DFT results

Crystal & Symmetry & System & Method & Remark & Result \\
\hline
LiSb$_{3}$O$_{8}$ & C2/m & - & PBEsol & doubtful & hole mass (harmonic mean over directions) 1.643 m_e \\
SrAuZn2Al & I4mm & - & r2SCAN & - & formation energy -0.42 eV/atom \\
NbV$_{5}$Ga$_{2}$ & Pbam & - & r2SCAN & - & states at the Fermi level 0.77 per eV per atom \\
non-crystalline In$_{0.51}$Zn$_{0.39}$W$_{0.1}$O$_{1.46}$ & - & - & r2SCAN+rVV10 & a learned potential made the glass & density 6.565 g/cm³; Young's modulus 93.068 GPa; mean coordination of the cations 5.104; mean bond length 2.073 Å; formation energy -1.778 eV/atom \\
KCu$_{2}$NbSe$_{4}$ & Ama2 & point defect V$_{\mathrm{K}}$, in the growth environment that most promotes this defect & r2SCAN+rVV10 with HSE06 band edges & - & formation energy with Fermi level at valence band top (charge 0) 1.24 eV; formation energy with Fermi level at valence band top (charge -1) 1.37 eV \\
TaMo$_{2}$ & I4/mmm & point defect Mn$_{\mathrm{Mo}}$, substitution level 1/18 & r2SCAN & doubtful & substitution energy 0.94 eV \\
LaZn$_{3}$As$_{3}$ & Pnma & - & r2SCAN & - & bulk over shear modulus 1.76; longitudinal sound speed 4.46 km/s; transverse sound speed 2.53 km/s; mean sound speed 2.82 km/s; Debye temperature 302 K; minimum lattice thermal conductivity 0.69 W/(m K) \\
diamond-cubic Ge & Fd-3m & interstitial Ru & r2SCAN with HSE06 band edges & further charges may be stable & relaxation energy (hole capture at charge -1) 0.21 eV; emission width at 300 K (hole capture at charge -1) 0.25 eV \\
Ba8CuIn2 & C2/m & - & r2SCAN & - & volume 45.1 Å³/atom \\
protactinium dioxide (PaO$_{2}$) & Fm$\bar{3}$m & - & r2SCAN & - & superconducting temperature at other mu star (0.10) 0.90 K; superconducting temperature at other mu star (0.16) 0.00 K \\
MnFePtGa & F$\bar{4}$3m & - & MACE-MPA-0 (machine-learned potential) & - & lowest optical phonon at the zone centre (negative if imaginary) 144.2 cm⁻¹ \\
Bi$_{2}$CuMnSe$_{5}$ & Cmc2$_{1}$ & - & r2SCAN+rVV10 & - & sizes of spin moments (with spin-orbit coupling, Mn) 4.07 μB; net spin moment (with spin-orbit coupling) 3.99 μB per formula unit \\
BaCaI$_{4}$ & Cmmm & - & r2SCAN & - & mean electronic relative permittivity 3.241; long-wavelength refractive index (mean over directions) 1.800 \\
a-AlSiO$_{x}$N$_{y}$ (Al:Si = 59:41, O:N = 61:39) & - & - & r2SCAN & a learned potential made the glass & theoretical gap with tail states 3.092 eV \\
Ti$_{3}$Co$_{2}$Zn$_{3}$ & P$\bar{6}$2m & - & r2SCAN & - & log moment slope with log volume 5.03; hydrostatic bulk modulus 134 GPa \\
Ca$_{2}$TiPt$_{4}$Ge$_{3}$ & P$\bar{4}$m2 & - & r2SCAN & - & permittivity at 633 nm (ε1) 4.7; permittivity at 633 nm (ε2) 18 \\